Simulation summary

rhombohedral Na2Li2Zn15 (R-3m); DFT (r2SCAN); shear modulus 38 GPa; Young's modulus 94 GPa
tetragonal Na2CdSnS4 (I-4); r2SCAN+rVV10; shear modulus 7 GPa; Young's modulus 20 GPa
orthorhombic CrO(PO4) (Pnma); r2SCAN+U; shear modulus 32.8 GPa; Young's modulus 77.1 GPa; Poisson ratio 0.18; density 3.22 g/cm³; hydrostatic bulk modulus 30.5 GPa; universal anisotropy index 1.7
Mn2Ni2GeSb (I-42d); DFT (r2SCAN); shear modulus 53 GPa; Young's modulus 137 GPa
PtSnO4 (P2/m); DFT (r2SCAN); shear modulus 92 GPa; Young's modulus 242 GPa
hexagonal YRh2B (P6222); DFT (r2SCAN); shear modulus 49.3 GPa; Young's modulus 135 GPa; Poisson ratio 0.37; density 8.23 g/cm³; hydrostatic bulk modulus 170 GPa; universal anisotropy index 0.07
orthorhombic Ti3AsN (Cmcm); DFT (r2SCAN); shear modulus 103 GPa; Young's modulus 262 GPa
orthorhombic Cu2ZnSnS4 (Pmn21); DFT (r2SCAN); shear modulus 32 GPa; Young's modulus 84 GPa
LaPtAl2 (Cmcm); DFT (r2SCAN); shear modulus 46.2 GPa; Young's modulus 118 GPa; Poisson ratio 0.28; density 7.53 g/cm³; hydrostatic bulk modulus 88.0 GPa; universal anisotropy index 0.60
Sc5Zn3 (P4/mmm); DFT (r2SCAN); shear modulus 45.3 GPa; Young's modulus 112 GPa; Poisson ratio 0.24; density 4.32 g/cm³; hydrostatic bulk modulus 71.9 GPa; universal anisotropy index 1.0
triclinic IrNb9S20 (P-1); r2SCAN+rVV10; shear modulus 29.4 GPa; Young's modulus 71.6 GPa; Poisson ratio 0.22; density 4.70 g/cm³; hydrostatic bulk modulus 34.4 GPa; universal anisotropy index 3.7
orthorhombic TmNiAl4 (Cmcm); DFT (r2SCAN); shear modulus 66.8 GPa; Young's modulus 165 GPa; Poisson ratio 0.24; density 5.57 g/cm³; hydrostatic bulk modulus 104 GPa; universal anisotropy index 0.40
monoclinic FeW(PO4)2 (P21/m); r2SCAN+U; shear modulus 35.8 GPa; Young's modulus 89.0 GPa; Poisson ratio 0.24; density 4.95 g/cm³; hydrostatic bulk modulus 56.3 GPa; universal anisotropy index 0.79
trigonal SnVSbO6 (P-31c); r2SCAN+U; shear modulus 102 GPa; Young's modulus 262 GPa; Poisson ratio 0.29; density 6.38 g/cm³; hydrostatic bulk modulus 203 GPa; universal anisotropy index 0.29
tetragonal BiCuOTe (P4/nmm); DFT (r2SCAN); shear modulus 22 GPa; Young's modulus 60 GPa
TaCo4Ga3 (I4/mmm); DFT (r2SCAN); shear modulus 98 GPa; Young's modulus 251 GPa
hexagonal Zr3Pd2PtAl3 (P-62m); DFT (r2SCAN); shear modulus 64.2 GPa; Young's modulus 169 GPa; Poisson ratio 0.32; density 7.93 g/cm³; hydrostatic bulk modulus 152 GPa; universal anisotropy index 0.86
monoclinic W3Te2Se4 (C2/m); r2SCAN+rVV10; shear modulus 25 GPa; Young's modulus 64 GPa
orthorhombic Sm3Co6Sn5 (Immm); DFT (r2SCAN); shear modulus 53.4 GPa; Young's modulus 134 GPa; Poisson ratio 0.26; density 8.68 g/cm³; hydrostatic bulk modulus 90.7 GPa; universal anisotropy index 0.28
orthorhombic CoSeS (Pmn21); DFT (r2SCAN); shear modulus 56.3 GPa; Young's modulus 144 GPa; Poisson ratio 0.28; density 5.92 g/cm³; hydrostatic bulk modulus 108 GPa; universal anisotropy index 0.39
monoclinic CaLa2VO6 (P21/c); r2SCAN+U; shear modulus 65.5 GPa; Young's modulus 171 GPa; Poisson ratio 0.30; density 5.76 g/cm³; hydrostatic bulk modulus 144 GPa; universal anisotropy index 0.27
LiBC2O4F2·2H2O (P21/c); r2SCAN+rVV10; shear modulus 9.0 GPa; Young's modulus 23.6 GPa; Poisson ratio 0.31; density 1.98 g/cm³; hydrostatic bulk modulus 19.9 GPa; universal anisotropy index 2.0
Ni3Sn (P63/mmc); DFT (r2SCAN); shear modulus 74 GPa; Young's modulus 197 GPa
cubic La4Te3 (I-43d); r2SCAN+rVV10; shear modulus 34.2 GPa; Young's modulus 86.8 GPa; Poisson ratio 0.27; density 7.06 g/cm³; hydrostatic bulk modulus 63.2 GPa; universal anisotropy index 0.82
monoclinic Sr2Rh2Sn (C2/c); DFT (r2SCAN); shear modulus 29.2 GPa; Young's modulus 76.4 GPa; Poisson ratio 0.31; density 6.76 g/cm³; hydrostatic bulk modulus 65.2 GPa; universal anisotropy index 0.25
Ti4Fe8Sn3Sb (Pm-3m); DFT (r2SCAN); shear modulus 80 GPa; Young's modulus 200 GPa
hexagonal Nb2Cr3Ru (P63/mmc); DFT (r2SCAN); shear modulus 73.0 GPa; Young's modulus 190 GPa; Poisson ratio 0.30; density 8.44 g/cm³; hydrostatic bulk modulus 159 GPa; universal anisotropy index 0.14
Ti2NiIr2CuAl2 (P-4m2); DFT (r2SCAN); shear modulus 76.5 GPa; Young's modulus 204 GPa; Poisson ratio 0.33; density 9.92 g/cm³; hydrostatic bulk modulus 202 GPa; universal anisotropy index 1.9
cubic Mg6SnO8 (Fm-3m); DFT (r2SCAN); shear modulus 101 GPa; Young's modulus 244 GPa; Poisson ratio 0.21; density 4.19 g/cm³; hydrostatic bulk modulus 139 GPa; universal anisotropy index 0.30
tetragonal La2ScAu4Al3 (P-4m2); DFT (r2SCAN); shear modulus 28.7 GPa; Young's modulus 78.0 GPa; Poisson ratio 0.36; density 9.11 g/cm³; hydrostatic bulk modulus 93.7 GPa; universal anisotropy index 0.34
Ti4Re2O (Fd-3m); DFT (r2SCAN); shear modulus 102 GPa; Young's modulus 264 GPa
orthorhombic TiGeSb (Pnma); DFT (r2SCAN); shear modulus 72 GPa; Young's modulus 175 GPa